DFT results

Ca$_4$Lu$_2$O$_7$ in R-3m, No. 166
functional: r²SCAN
conventional cell volume (hexagonal axes, 39 atoms): 526.1 Å³

MoRu$_3$ in P6$_3$/mmc, No. 194
functional: LDA
unit cell volume (Z = 2): 108.4 Å³

NaCoAs3O9 in Cc
functional: PBE+U
volume of the unit cell (Z = 4): 849.0 Å³
volume per atom: 15.16 Å³

AsCdIMg$_3$Se$_2$ in P1, No. 1
functional: HSE
unit cell volume: 234.6 Å³
number of formula units Z: 1

TlSr2YCu2O7 in P4/mmm
functional: r²SCAN
unit cell volume: 172.2 Å³
number of formula units Z: 1

C$_8$Rb in Fddd, No. 70
functional: vdW-DF2
cell volume V (Z = 8): 1019 Å³

BiInSn in F-43m, No. 216
functional: r²SCAN
unit-cell volume: 387.5 Å³
number of formula units Z: 4

Au2GeSe3 in Imm2
functional: LDA
conventional cell volume (12 atoms): 290.9 Å³
volume per atom: 24.24 Å³

SnGeTe2 in R3m
functional: PET-OMAD-S (machine-learned potential)
unit-cell volume (hexagonal axes): 339.9 Å³
number of formula units Z: 3

Ag$_2$S$_2$SiTe$_2$Zn in Fmm2, No. 42
functional: r²SCAN
cell volume: 805.1 Å³
number of formula units Z: 4

GeNi$_3$RuSi$_3$ in Pm, No. 6
functional: GGA-PBE
volume of the unit cell (8 atoms): 103.7 Å³

ScCu4In in F-43m
functional: r²SCAN
unit cell volume: 345.1 Å³
number of formula units Z: 4

AlFe$_2$Zr in Fm-3m, No. 225
functional: GGA-PBE
volume of the unit cell (Z = 4): 221.6 Å³
volume per atom: 13.85 Å³

Pd3NiZn2 in Cmmm
functional: r²SCAN
remark: doubtful
volume of the unit cell (24 atoms): 325.1 Å³

AsCl$_2$CsF$_2$ in Cmcm, No. 63
functional: HSE
cell volume: 848.9 Å³
number of formula units Z: 4
volume per atom: 35.37 Å³

CoBC in P-6m2
functional: LDA
unit cell volume: 21.83 Å³
number of formula units Z: 1
volume per atom: 7.278 Å³